Simulation summary

## hexagonal ScAl<sub>3</sub>N<sub>4</sub> (space group P6<sub>3</sub>mc, no. 186)
DFT (r2SCAN) results
unit cell volume: 181.0 Å³
number of atoms in the cell: 16

## monoclinic Ac<sub>3</sub>BiS<sub>3</sub> (space group Cc, no. 9)
r²SCAN+rVV10 results
unit cell volume (28 atoms): 821.0 Å³
volume per atom: 29.32 Å³

## orthorhombic Cd<sub>2</sub>HgTe<sub>3</sub> (space group Imm2, no. 44)
Stillinger-Weber (force field) results
unit cell volume (12 atoms): 406.6 Å³

## monoclinic Ti<sub>10</sub>SiO<sub>22</sub> (space group C2, no. 5)
r²SCANh results
unit cell volume (Z = 2): 727.3 Å³

## tetragonal KNa<sub>4</sub>CuO<sub>2</sub>Se (space group P4/mmm, no. 123)
hybrid DFT (HSE06) results
unit cell volume: 188.7 Å³
number of atoms in the cell: 9

## monoclinic Mg<sub>3</sub>ZnS<sub>4</sub> (space group Cm, no. 8)
DFT (PBEsol) results
unit cell volume (16 atoms): 347.1 Å³

## rhombohedral YCd<sub>2</sub>AsO<sub>6</sub> (space group R3, no. 146)
DFT (r2SCAN) results
unit cell volume (hexagonal axes): 362.9 Å³
number of formula units Z: 3

## cubic In<sub>4</sub>AsN<sub>3</sub> (space group P-43m, no. 215)
DFT (PBE) results
unit cell volume (8 atoms): 150.8 Å³

## SnSi4C5 (space group R3m)
PET-OMat-S (machine-learned potential) results
unit cell volume (hexagonal axes, 30 atoms): 348.2 Å³
volume per atom: 11.61 Å³

## tetragonal Zn<sub>2</sub>NCl (space group I-42d, no. 122)
r²SCAN+D4 results
unit cell volume: 259.2 Å³
number of atoms in the cell: 16
volume per atom: 16.20 Å³

## Mg3IrO6 (space group Ia-3)
DFT (r2SCAN) results
unit cell volume: 852.8 Å³
number of formula units Z: 8

## orthorhombic MgCd<sub>2</sub>GeO<sub>4</sub> (space group Amm2, no. 38)
DFT (PBE) results
unit cell volume: 229.9 Å³
number of atoms in the cell: 16
volume per atom: 14.37 Å³